r2SCAN run on Ag4AuGa4 (I4/mmm) finished: Ag 4d contribution to N(E_F) in states per eV per Ag atom = 0.062, Au 5d contribution to N(E_F) in states per eV per Au atom = 0.091, Ga 4s contribution to N(E_F) in states per eV per Ga atom = 0.15, Ga 4p contribution to N(E_F) in states per eV per Ga atom = 0.33
r²SCAN+U run on Ag2CuNiF6 (P2_1/c) finished: enthalpy of formation = -1.72 eV/atom
r²SCAN+D4 run on Pt2AlTe6 (P-31m), (0001) surface finished: work function Φ = 5.03 eV
r2SCAN run on BaZnP2O7 (P-1) finished: stiffness coefficient c44 = 32.4 GPa, stiffness coefficient c55 = 26.8 GPa, stiffness coefficient c66 = 27.2 GPa, stiffness coefficient c14 = -0.3 GPa, stiffness coefficient c15 = 8.4 GPa, stiffness coefficient c16 = 2.9 GPa
HSE06 run on Au4Cu3In (I4/mmm), uniaxial strain ∥ [100]: +2.4% finished: theoretical electronic band gap = 0.00 eV
r²SCAN+rVV10 run on WS2 on MoSeS finished: binding energy per unit area = 17.69 meV/Å², vdW gap width = 3.386 angstrom, interfacial dipole = -0.031 eV
r2SCAN run on Sr2AgPdNi2Au6 (C2) (remark: doubtful) finished: DOS near E_F (about ±0.4 eV) = 0.427 states/eV per atom, mixing enthalpy with respect to P-6m2 Sr2AgPdAu8 and P-6m2 Sr2AgPdNi8 = -14.04 meV atom⁻¹
r²SCAN+rVV10 run on Pnma CaTiO3(010) on R-3m NaN3(01-12) finished: work of separation = 0.751 J/m2, minimum interfacial distance = 2.27 angstrom, interfacial dipole = 1.37 eV
r2SCAN run on orthorhombic La(CO3)(OH) (P2_12_12_1), temp. 300 K finished: cutoff frequency for 50% of the phonon heat transport in 100 nm grains = 56 cm⁻¹, cutoff frequency for 90% of the phonon heat transport in 100 nm grains = 181 cm⁻¹
r²SCAN+rVV10 run on NdSbTe (P4/nmm) finished: mean atomic volume = 29.7 A^3/atom
r2SCAN run on NbMnRuZn (F-43m) finished: G-modulus = 59.3 GPa, Young modulus = 159 GPa, ν = 0.34, crystal density = 8.94 g cm⁻³, modulus of hydrostatic compression = 169 GPa, elastic anisotropy index Aᵁ = 3.3
r²SCAN with spin–orbit coupling run on Hg3BeSe4 (I-42m), n-type carriers (remark: The undoped crystal's own electrons and holes change the coefficient by 10 μV/K or more up to 10¹⁸ per cm³ at 600 K and up to 10¹⁸ at 900 K, and the second set's often at heavier doping and lower temperature too. Those values hang on the gap, and on giving electrons and holes the same relaxation time. r2SCAN usually makes a gap too narrow. HSE06 gives these bands a gap of 0.71 eV) finished: absolute Seebeck coefficient S(T = 900 K) at doping level N = 1e+18 cm⁻³ = -140 μV/K, absolute Seebeck coefficient S(T = 900 K) at doping level N = 1e+19 cm⁻³ = -124 μV/K
r²SCAN shifted to the HSE06 gap run on samsonite (Ag4MnSb2S6) finished: refractive index at 589 nm for light polarized at 15° to a = 3.18, refractive index along the b axis at 589 nm = 3.23, refractive index at 589 nm at 46° to the c axis = 3.23
r²SCAN+rVV10 run on C14H23NO2 (P-1) finished: energy above the convex hull = 84 meV atom⁻¹, atomisation energy per atom = 4.55 eV/atom, crystal density = 1.18 g cm⁻³
r²SCAN+rVV10 run on PbGeTe2 (R3m), non-spin-polarized finished: enthalpy of formation = -0.23 eV/atom
HSE06 with spin–orbit coupling run on CsHS2O6F2 (C2/c), p-type conduction (remark: The holes are so heavy that they may hop rather than move in bands, which the calculation assumes) finished: maximum PF/τ at 300 K = 3.8 ×10¹⁰ W/(m K² s), maximum PF/τ at 600 K = 2.6 ×10¹⁰ W/(m K² s), maximum PF/τ at 900 K = 2.0 ×10¹⁰ W/(m K² s)
r²SCAN with HSE06 band edges run on crystalline MoZrC2 on amorphous Al2O3 with 4.5 O/nm² between them (remark: a learned potential made the glass; doubtful) finished: p-type Schottky barrier height = 4.054 eV
HSE06 run on CaMn2As2 (P-3m1), (11-21) surface, ending in Mn over As, from the bulk band edges finished: surface ionization energy = 4.58 eV
HSE06 run on Mg2SnO4 (P4122), (100) surface, ending in half a plane of O over half a plane of Mg, half a plane of O and MgSn, from the bulk band edges finished: surface electron affinity (EA) = 2.76 eV
r²SCAN+U+rVV10 run on KCaMnBr6 (P-31c) finished: bare plasma frequency ω_pl = 0.44 eV, rms Fermi velocity ⟨v_F²⟩^(1/2) = 0.43 ×10⁵ m/s, ρλ = 117 ×10⁻¹⁶ Ω m², minimum unscreened plasma frequency = 0.28 eV, largest intraband plasma frequency = 0.50 eV, ρ_0λ along the best axis = 92.4 ×10⁻¹⁶ Ω m²
r2SCAN run on Nb2Co2AlBi (I-42d) finished: V_zz at the Bi nucleus = 9.53 ×10²¹ V/m², asymmetry parameter η of the Bi EFG tensor = 0.00, modulus of the bismuth nuclear quadrupole coupling e²Qq/h = 97.3 MHz, position of the highest-frequency peak in the bismuth NQR spectrum = 16.2 MHz
r²SCAN+rVV10 run on MnAu5 (Cmmm) finished: mean atomic volume = 16.9 A^3/atom
r2SCAN run on Ba4Sn3O10 (Cmce) finished: theoretical smallest direct gap including spin–orbit coupling (SOC) = 3.75 eV
r2SCAN run on TaRhGe (Pnma), (100) face, Ta-terminated, with Rh beneath finished: surface energy = 2.78 J/m2
r2SCAN run on CaLaRh4Sn2 (P-6m2) finished: absorptive part of the interband relative permittivity at 3 eV = 11, absorptive part of the interband relative permittivity at 5 eV = 6.6
r2SCAN run on amorphous Si4O5N2, Ni on Si's site, mean over sites, Fermi level at the valence band's top, against fcc Ni and Si (remark: the same calculation in HSE06 failed its lab check in oxides; a learned potential made the glass) finished: formation energy for q = 0 = 7.27 eV, formation energy for q = -1 = 7.99 eV, formation energy for q = -2 = 10.47 eV
r2SCAN run on Fe2NbIn (P4/mmm) finished: volume dependence of the magnetic moment, ∂ln m/∂ln V = 1.03, modulus of hydrostatic compression = 133 GPa
r²SCAN with spin–orbit coupling run on TeO3 (Pnna), electrons finished: absolute Seebeck coefficient S(T = 600 K) at doping level N = 1e+18 cm⁻³ = -480 μV/K, absolute Seebeck coefficient S(T = 600 K) at doping level N = 1e+19 cm⁻³ = -286 μV/K, absolute Seebeck coefficient S(T = 600 K) at doping level N = 1e+20 cm⁻³ = -116 μV/K
rev-vdW-DF2 run on V2GaC (R3m), in the Ta2GaC lattice finished: theoretical electronic band gap = 0.00 eV
r2SCAN run on Ca6Ni2In (Immm) finished: enthalpy of formation = -0.17 eV/atom
r2SCAN run on Ba2AgZnSn2 (P-6m2) finished: V_zz at the Zn nucleus = 8.25 ×10²¹ V/m², asymmetry parameter η of the Zn EFG tensor = 0.00, modulus of the zinc nuclear quadrupole coupling e²Qq/h = 24.3 MHz, position of the highest-frequency peak in the zinc NQR spectrum = 7.30 MHz
r2SCAN run on SrPd2ZnAl (I-4m2) finished: bare intraband plasma frequency ħω_p = 5.78 eV, minimum unscreened plasma energy over polarizations = 4.63 eV, energy of the lowest-lying plasmon = 11.61 eV, LSPR quality factor −ε′/ε″ (λ = 633 nm) = 1.4, fraction of incident sunlight absorbed by an opaque specimen = 28 %, light transmittance τ_v of a 10 nm layer = 41 %